Compound	Symmetry	Functional	Result
NiZnAl	Pmmm	HSE	unit cell volume 44.82 Å³; number of atoms in the cell 3
YFeAl	Pnma	r²SCAN	unit cell volume (12 atoms) 235.2 Å³
In4NAs3	Pmm2	BEEF-vdW	unit cell volume 208.9 Å³; number of formula units Z 1
BaLaAl2O6	Fm-3m	SevenNet-l3i5 (machine-learned potential)	unit cell volume 468.6 Å³; number of formula units Z 4